First-principles data

NiTi₃ in Cmcm by DFT-r2SCAN => small-sphere absorption in water over the 400–700 nm range 12 μm²/μm³, small-sphere absorption in water over the 700–1350 nm range 4.0 μm²/μm³
Pm-3m LuMg(100) on C2/m Ca3V2O8(201) by r²SCAN+rVV10 with HSE06 band edges (remark: this method failed a lab check: a barrier's change between two metals on one substrate) => n-type Schottky barrier height 0.58 eV, p-type Schottky barrier height 4.43 eV
PdMg₄Y in Pmma by DFT-r2SCAN => resistivity–mean free path product along the worst axis 27.3 ×10⁻¹⁶ Ω m²
LaCO₃F in P6̄2m, +1.2% shear strain between [0001] and [11-20] by DFT-r2SCAN => energy difference ΔE with respect to the unstrained lattice 0.209 meV per atom, shearing stress (τ) 0.449 GPa